Simulation summary

[HSE06] tetragonal In2Pd3 (I4/mmm): theoretical band gap = 0.0 eV
[HSE06] tetragonal BiInNi2Zr2 (I-42d): theoretical band gap = 0.5 eV
[HSE06] monoclinic WLaBO6 (P21): theoretical band gap = 5.5 eV
[HSE12s+SOC] orthorhombic ordered AlAs0.2Sb0.8(100) (Imm2), d_slab = 6.4 Å: theoretical band gap = 0.5 eV
[rSCAN] hexagonal Co3Si (P63/mmc): theoretical band gap = 0.0 eV; vs lab value: Co3Si (phase not stated): band gap = 0 eV (metallic, no gap)
[r2SCAN] tetragonal Sn2Mn (I4/mcm): theoretical band gap = 0.0 eV
[GW (G₀W₀@r2SCAN)] monoclinic GeTe2O6 (P21/c): theoretical band gap = 6.2 eV
[r2SCANh] tetragonal ordered Mg0.8Hg0.2Se0.2Te0.8 (I-4): theoretical band gap = 2.7 eV
[HSE06] rhombohedral AlGaNAs (R3m), +1.2% shear, axes [0001] and [11-20]: theoretical band gap = 0.0 eV
[evGW0] monoclinic Ba2O5Se (C2/m): theoretical band gap = 5.0 eV
[PBEsol] rhombohedral Al2Co6Zr3Y (R3m): theoretical band gap = 0.0 eV
[GLLB-SC] Sr3CaO12 (C2), +5.4% shear strain between [010] and [001]: theoretical band gap = 4.8 eV